Calculated properties

Q: What does r²SCANh give for monoclinic Fr$_2$SiS$_3$ (C2/m, No. 12)?
A: The conventional cell volume is 848.4 Å³ and the number of formula units Z is 4.

Q: What does r²SCAN give for CaIr2In7 (I4/mmm)?
A: The unit cell volume is 456.0 Å³ and the number of atoms in the cell is 20.

Task: estimate the r²SCAN+rVV10 result for monoclinic P$_2$Te$_2$O$_7$ (C2/m, No. 12).
Answer: volume of the unit cell (Z = 2) 320.2 Å³ and volume per atom 14.55 Å³

Task: estimate the MACE-MPA-0 (machine-learned potential) result for InNaO (P4/mmm).
Answer: unit cell volume 50.21 Å³ and number of formula units Z 1

Q: What does r²SCAN+SOC give for orthorhombic AlTiSi (Cmcm, No. 63)?
A: The unit-cell volume (Z = 4) is 178.4 Å³.

Q: What does r²SCAN give for La3Mg3Co2 (C2/m)?
A: The volume of the conventional unit cell is 407.8 Å³ and the number of atoms in the cell is 16.

Task: estimate the PET-OMat-S (machine-learned potential) result for Pb2SSe (Pmmn).
Answer: volume of the conventional unit cell (8 atoms) 228.4 Å³

Task: estimate the PBE result for monoclinic FeCo (C2/m, No. 12).
Answer: cell volume (16 atoms) 182.2 Å³

Task: estimate the r²SCAN result for BaAl2SnO6 (P4/mmm).
Answer: volume of the unit cell (Z = 1) 106.6 Å³ and volume per atom 10.66 Å³

Task: estimate the PBEsol result for hexagonal AgCuTi (P6$_3$/mmc, No. 194).
Answer: cell volume V 87.36 Å³ and number of atoms in the cell 6

Task: estimate the HSE06+D3 result for rhombohedral PdPbO$_3$ (R$\bar{3}$, No. 148).
Answer: unit cell volume (hexagonal axes) 447.9 Å³ and number of formula units Z 6

Task: estimate the r²SCAN result for Y2PtSi2 (P4/mbm).
Answer: cell volume 191.5 Å³, number of formula units Z 2 and volume per atom 19.15 Å³

Task: estimate the vdW-DF-cx result for tetragonal IrLaSi (P4/nmm, No. 129).
Answer: volume of the conventional unit cell 124.7 Å³, number of atoms in the cell 6 and volume per atom 20.78 Å³

Task: estimate the r²SCAN result for monoclinic CaTeO$_4$ (P2$_1$/c, No. 14).
Answer: conventional cell volume 154.4 Å³ and number of atoms in the cell 12

Task: estimate the r²SCAN result for tetragonal Al$_2$GaCo$_5$B$_2$ (P4/mbm, No. 127).
Answer: cell volume V 200.8 Å³ and number of atoms in the cell 20

Task: estimate the r²SCAN+rVV10 result for rhombohedral Al$_2$TlKCl$_8$ (R$\bar{3}$, No. 148).
Answer: cell volume V (hexagonal axes) 1011 Å³, number of formula units Z 3 and volume per atom 28.07 Å³